CuCe2CsTeSe3 in Cmcm, No. 63
functional: r2SCAN+rVV10
sizes of spin moments (with spin-orbit coupling, Ce): 1.01 μB

Ag2Yb in I4/mmm, No. 139
functional: DFT (r2SCAN)
sizes of spin moments (with spin-orbit coupling, Yb): 0.19 μB

Tl3Cu2F7 in I4/mmm
functional: r2SCAN+U
sizes of spin moments (with spin-orbit coupling, Cu): 0.79 μB

Nb2VTe4 in C2/m
functional: DFT (r2SCAN)
sizes of spin moments (with spin-orbit coupling, V): 2.32 μB

U2MnRb2S6 in C2/m, No. 12
functional: r2SCAN+rVV10
sizes of spin moments (with spin-orbit coupling, Mn): 4.39 μB
sizes of spin moments (with spin-orbit coupling, U): 1.81 μB
net spin moment (with spin-orbit coupling): 8.76 μB per formula unit

ZnNiU in P-62m, No. 189
functional: DFT (r2SCAN)
sizes of spin moments (with spin-orbit coupling, U): 1.68 μB

PtRh2Fe3 in P4/mmm, No. 123
functional: DFT (r2SCAN)
sizes of spin moments (with spin-orbit coupling, Fe): 3.34 μB

LaZnFeSnO6 in Pc
functional: r2SCAN+U
sizes of spin moments (with spin-orbit coupling, Fe): 3.89 μB

PtMnSbO6 in C2/c, No. 15
functional: r2SCAN+U
sizes of spin moments (with spin-orbit coupling, Mn): 3.52 μB
net spin moment (with spin-orbit coupling): 4.01 μB per formula unit

NpCuSrS3 in Cmcm, No. 63
functional: DFT (r2SCAN)
sizes of spin moments (with spin-orbit coupling, Np): 3.47 μB
net spin moment (with spin-orbit coupling): 3.87 μB per formula unit

Cr2BiNa3S6 in C2/m, No. 12
functional: DFT (r2SCAN)
sizes of spin moments (with spin-orbit coupling, Cr): 2.83 μB
net spin moment (with spin-orbit coupling): 5.99 μB per formula unit

NH4WCl6 in C2/c, No. 15
functional: r2SCAN+U+rVV10
sizes of spin moments (with spin-orbit coupling, W): 0.62 μB

CoHf2Si2 in C2/m, No. 12
functional: DFT (r2SCAN)
sizes of spin moments (with spin-orbit coupling, Co): 0.81 μB

PtCuLa4Ra2O10 in Cmmm, No. 65
functional: r2SCAN+U
sizes of spin moments (with spin-orbit coupling, Cu): 0.62 μB
net spin moment (with spin-orbit coupling): 1.00 μB per formula unit

Sn2Rh4Mn in R-3m, No. 166
functional: DFT (r2SCAN)
sizes of spin moments (with spin-orbit coupling, Mn): 3.92 μB

Na3U2TiN6 in C2/m
functional: DFT (r2SCAN)
sizes of spin moments (with spin-orbit coupling, U): 0.37 μB

AmK3O4 in P2/c, No. 13
functional: DFT (r2SCAN)
sizes of spin moments (with spin-orbit coupling, Am): 3.72 μB
sizes of spin moments (with spin-orbit coupling, O): 0.12 μB
net spin moment (with spin-orbit coupling): 3.86 μB per formula unit

Pt3PdCo4 in C2/m, No. 12
functional: DFT (r2SCAN)
sizes of spin moments (with spin-orbit coupling, Co): 2.13 μB
sizes of spin moments (with spin-orbit coupling, Pd): 0.27 μB
net spin moment (with spin-orbit coupling): 9.22 μB per formula unit

Pt3MnLa2As4 in P-4m2, No. 115
functional: DFT (r2SCAN)
sizes of spin moments (with spin-orbit coupling, Mn): 3.84 μB

TaSrBa2O6 in P2_1/c, No. 14
functional: DFT (r2SCAN)
sizes of spin moments (with spin-orbit coupling, O): 0.16 μB
net spin moment (with spin-orbit coupling): 1.00 μB per formula unit

Ti5TaCo6 in Immm
functional: DFT (r2SCAN)
sizes of spin moments (with spin-orbit coupling, Ti): 0.19 μB
sizes of spin moments (with spin-orbit coupling, Co): 1.43 μB
net spin moment (with spin-orbit coupling): 6.44 μB per formula unit

CmFe2AsN in Cmcm
functional: DFT (r2SCAN)
sizes of spin moments (with spin-orbit coupling, Cm): 6.32 μB
sizes of spin moments (with spin-orbit coupling, Fe): 2.50 μB
net spin moment (with spin-orbit coupling): 6.63 μB per formula unit

PtCoV2H in P4/mmm, No. 123
functional: DFT (r2SCAN)
sizes of spin moments (with spin-orbit coupling, V): 0.55 μB
sizes of spin moments (with spin-orbit coupling, Co): 1.19 μB

VSbS3 in Pnma, No. 62
functional: r2SCAN+rVV10
sizes of spin moments (with spin-orbit coupling, V): 1.69 μB
net spin moment (with spin-orbit coupling): 2.00 μB per formula unit

Re2NiBa4O12 in R-3m, No. 166
functional: r2SCAN+U
sizes of spin moments (with spin-orbit coupling, Ni): 1.73 μB
net spin moment (with spin-orbit coupling): 2.00 μB per formula unit

Ir9RuCo2 in P4/mmm, No. 123
functional: DFT (r2SCAN)
sizes of spin moments (with spin-orbit coupling, Co): 2.00 μB